Q: What does LDA+U give for ilmenite NiTiO3 in R-3 (remark: other calculations of this phase find no net moment)?
A: The total spin moment is 2.0 μB/formula unit.

Task: estimate the rev-vdW-DF2 result for CsSnF3 in Pmmn.
Answer: total spin moment 0.00 μB/formula unit

Q: What does r²SCAN give for triclinic Ga₁₂Fe₇ in P1̄, no. 2?
A: The total spin moment is 15.07 μB/formula unit.

Q: What does r²SCAN give for cubic InMgLa₂ in Fm3̄m, no. 225?
A: The total spin moment is 0.00 μB/formula unit.

Task: estimate the r2SCAN+rVV10 result for LiHoF4 in Pmma (remark: 4f moments left out).
Answer: total spin moment 0.00 μB/formula unit

Q: What does r2SCAN+rVV10 give for rhombohedral BaLiCl₃ in R3̄c, no. 167?
A: The total spin moment is 0.00 μB/formula unit.

Task: estimate the r²SCAN result for orthorhombic AgSbP₁₄ in Pnma, no. 62.
Answer: total spin moment 0.00 μB/formula unit

Task: estimate the r²SCAN result for hexagonal GaAcBa₃Si₇ in P6̄m2, no. 187.
Answer: total spin moment 0.00 μB/formula unit